r2SCAN predicts that Co3WN5 in Cm has a maximum local magnetic moment of 2.05 μ_B, a net magnetization of 0.00 T, a magnitude of the spin polarization at the Fermi level of 0.00 % and an energy change from FM to the most stable non-FM ordering of -11 meV per magnetic atom.
r2SCAN predicts that HfZr2NbN in P4/mmm, #123 has a λ at the reflectance dip of 480 nm and a reflectivity at the dip of 49 %.
r2SCAN gives a statistically disordered mixed crystal of Sr1.5Ba0.5CuO3 in Immm, #71 an energy of mixing of 13.8 meV per atom, an enthalpic interaction parameter of 0.220 eV per shared site, a net spin magnetic moment per atom of 0.00 μB/atom, a crystal density of 5.70 g/cm3 and a deviation from Vegard's law, (V − V_Vegard)/V_Vegard of 0.2 %.
r²SCAN with HSE06 band edges gives C incorporated on the O sublattice in IrV3O9 in C2/c, #15 (site 8f at 0.1 0.39 0.91, in the growth that favours it most) (remark: further charges may be stable) a formation energy at the VBM for charge state +2 of 4.59 eV, a formation energy at the VBM for charge state +1 of 4.69 eV, a formation energy at the VBM for charge state 0 of 5.52 eV and a formation energy at the VBM for charge state -1 of 7.19 eV.
r²SCAN+rVV10 gives HgSbP in P3m1 (at 300 K) a κL along a in a single 100 nm grain of 1.4 W m⁻¹ K⁻¹, a lattice thermal conductivity along the b axis within a single 100 nm grain of 1.4 W m⁻¹ K⁻¹ and a c-axis κph within one 100 nm crystallite of 0.93 W m⁻¹ K⁻¹.
HSE06 predicts that CsBrCl2 in P63/mmc, #194 (+2% biaxial strain in the (0001) plane) has a computed lowest direct bandgap of 4.026 eV.
HSE06 predicts that Cs2Li2USe4 in C2/m has a computed energy band gap of 2.71 eV.
r²SCAN+rVV10 gives K3La3SnS8 in R-3m, #166 a conduction-band effective mass of 0.44 m_e.
r2SCAN predicts that Ca2Rh4Ga3Sn in P-4m2, #115 has an elastic shear modulus of 25.7 GPa, an E of 71.6 GPa, a Poisson's ratio of 0.39, a crystal density of 7.21 g/cm3, a bulk modulus −V(∂P/∂V) of 110 GPa and a universal anisotropy index A^U of 0.41.
r²SCAN+U gives CoSbAsO6 in P-31c an energy above hull (E_hull) of 55 meV per atom, a crystal density of 6.03 g/cm3 and a formation energy per atom including spin-orbit coupling of -1.478 eV/atom.
r²SCAN+rVV10 gives Cs4As2S5 in Cm, #8 a computed smallest direct gap of 2.49 eV.
PBEsol gives Cd5SeTe4 in Imm2, #44 a directional harmonic mean hole mass ⟨1/mh*⟩⁻¹ of 0.140 m_e, a Voigt–Reuss–Hill shear modulus of 14.35 GPa, a Hill-averaged Young's modulus of 38.75 GPa, a ν_VRH of 0.350 and a longitudinal sound speed in the polycrystalline material of 3.269 km/s.
r2SCAN gives MgPbZn4Te6 in P3m1 an atomic volume of 31.9 Å3/atom.
r2SCAN gives Rh incorporated on the Ge sublattice in Cu2ZnGeTe4 in I-4, #82 (1 in 4) a cell length a of 6.024 Å, a c-axis length of 11.86 Å, an average distance from the impurity site to the 4 nearest atoms of 2.555 Å and a relative change in volume per atom of -1.133 %.
HSE06 gives KAg3TiS4 in P-43m, #215 a computed smallest direct gap of 3.02 eV and a computed Eg (with SOC) of 2.43 eV.
HSE06 with spin–orbit coupling gives hole transport in cubic CsSnBr3 in Pm-3m, #221 a Seebeck coefficient (1e+18 cm⁻³ doping, 300 K) of 134 μV/K and a Seebeck coefficient (1e+19 cm⁻³ doping, 300 K) of 46 μV/K.
r2SCAN predicts that InAsO4 in I41/amd, #141 has an electron effective mass in the ab plane of 0.29 m_e and a me*[001] of 0.22 m_e.
r2SCAN predicts that YNi2Ga2 in I4/mmm, #139 has a colour parameter L* of 80, a CIE a* of 3, a CIELAB b* (+ yellow, − blue) of 11 and a CIE 1976 a,b chroma of 12.
r²SCAN shifted to the HSE06 gap gives Na2MgSi in P63/mmc, #194 a RI (long-wavelength limit) of 3.75, an electronic dielectric constant of 14.0, a refractive index at 589 nm of 3.92, a Δn(λ → ∞) of 0.518, a birefringence Δn at 589 nm of 0.291 and an energy at which direct absorption first reaches 1 per micrometre of 0.74 eV.
r²SCAN+rVV10 predicts that TaS2BrCl in P-1, #2 has an exfoliation energy (E_exf) of 15.0 meV Å⁻², an E_exf per atom of 54 meV per atom and a monolayer E_vac − E_VBM of 5.62 eV.
r²SCAN shifted to the HSE06 gap gives Ac(OH)2Cl in Pnma an energy at which direct absorption first reaches 1 per micrometre of 6.49 eV, a computed absorption onset relative to the band gap of 0.07 eV, an energy at which direct absorption first reaches 10 per micrometre of 7.56 eV, a linear absorption coefficient (direct transitions, 589 nm) of 0.00 per μm and a theoretical maximum power conversion efficiency of a 0.5 μm thick solar cell from direct absorption of 0.0 %.
r²SCAN+rVV10 predicts that Cs3NbBr7 in Cm, #8 has a site-projected magnetic moment of Nb of 0.70 μ_B.
r2SCAN predicts that InGa4Sn in P6/mmm has an average atomic basin volume of indium from Bader analysis of 25.9 Å³, an average atomic basin volume of gallium from Bader analysis of 20.3 Å³ and an average atomic basin volume of tin from Bader analysis of 27.5 Å³.
r2SCAN gives Ca(OH)Cl in P63mc a B/G of 2.09, a speed of sound (longitudinal) of 5.58 km/s, a transverse wave speed cT of 3.01 km/s, an average speed of sound of 3.36 km/s, a Debye characteristic temperature of 399 K and a κL,min of 1.0 W m⁻¹ K⁻¹.